DFT results

* monoclinic Rb2PbSb4Te8 (P2/m, #10): r2SCAN, of the electrons alone birefringence δ 1.512, index of refraction 3.989
* orthorhombic Cs2PdBi2 (Cmcm, #63): r2SCAN, of the electrons alone, at long wavelengths birefringence δ 0.566, index of refraction 3.010